{"formula": "N₃Nb₂Ta", "sg": "Immm, no. 71", "xc": "r2SCAN", "lattice constant a [Å]": 3.111, "b lattice parameter [Å]": 4.401, "c lattice constant [Å]": 9.431, "ρ [g/cm^3]": 10.52, "mean nearest-neighbor separation [Å]": 2.174, "minimum distance from N to its nearest neighbors [Å]": 2.141}
{"formula": "Pb₂Se₃", "sg": "R-3m, no. 166", "xc": "rVV10", "density of states N(E) averaged over approximately E_F ± 0.2 eV [states/eV per atom]": 0.695}
{"formula": "HfS₃Se₃Zr₂", "sg": "Cm, no. 8", "case": "two-dimensional structure, thickness 1 layer", "xc": "r2SCAN+D3(BJ)", "mean nearest-neighbor separation [Å]": 2.591, "vertical distance between the top and bottom atoms [Å]": 3.016, "lattice constant a [Å]": 3.720, "b lattice parameter [Å]": 19.32}
{"formula": "NaO₈Ta₃", "sg": "Ibam, no. 72", "case": "substitutional tungsten impurity at the tantalum site (WTa), crystallographic position 8j, x/a = 0.24, y/b = 0.26, z/c = 0", "xc": "r2SCAN with HSE06 band edges", "unpaired-electron count n_unp at a net charge of +1": 0.00, "unpaired-electron count n_unp at a net charge of 0": 1, "unpaired-electron count n_unp at a net charge of -1": 0.00}
{"formula": "Mn2(OH)2BrCl", "sg": "P3m1", "xc": "HSE06", "highest Mn on-site moment magnitude within atom-centered spheres [μ_B]": 4.27}
{"formula": "Li₄S₃Te", "sg": "P1, no. 1", "xc": "r2SCAN", "volume per atom [Å3/atom]": 20.4}
{"formula": "AgGaSeTe", "sg": "Cc, no. 9", "xc": "HSE06", "ΔH_f [eV per atom]": -0.48}
{"formula": "Ni₂O₆SrTe", "sg": "R3, no. 146", "xc": "r2SCAN+U", "F_vib including zero-point energy at 50 K [meV/atom]": 64, "F_vib including zero-point energy at 100 K [meV/atom]": 63, "F_vib including zero-point energy at 200 K [meV/atom]": 54, "F_vib including zero-point energy at 298 K [meV/atom]": 37, "F_vib including zero-point energy at 600 K [meV/atom]": -51, "F_vib including zero-point energy at 1000 K [meV/atom]": -223}